[r2SCAN] UPaS₄ (space group I4₁/amd): energy above the convex hull = 0.0 meV/atom, cohesive energy per atom = 5.84 eV per atom, total density of states (TDOS) at E_F = 0.57 per eV per atom, bare Sommerfeld coefficient = 8.04 mJ/(mol K²), density = 7.12 g/cm^3, ΔE_f with SOC = -1.892 eV per atom
[r2SCAN] Zn₇Au₂Ag₂ (space group C2/m): energy above the convex hull = 32 meV/atom, cohesive energy per atom = 2.19 eV per atom, total density of states (TDOS) at E_F = 0.23 per eV per atom, bare Sommerfeld coefficient = 5.9 mJ/(mol K²), density = 10.63 g/cm^3, ΔE_f with SOC = -0.117 eV per atom
[r2SCAN] CoTh₂Si₂ (space group C2/m): energy above the convex hull = 29 meV/atom, cohesive energy per atom = 5.87 eV per atom, total density of states (TDOS) at E_F = 0.71 per eV per atom, bare Sommerfeld coefficient = 8.40 mJ/(mol K²), density = 9.07 g/cm^3, ΔE_f with SOC = -0.695 eV per atom
[r2SCAN] CuRh₅Sc₂B₂ (space group P4/mbm): energy above the convex hull = 0.0 meV/atom, cohesive energy per atom = 5.93 eV per atom, total density of states (TDOS) at E_F = 0.50 per eV per atom, bare Sommerfeld coefficient = 11.9 mJ/(mol K²), density = 8.84 g/cm^3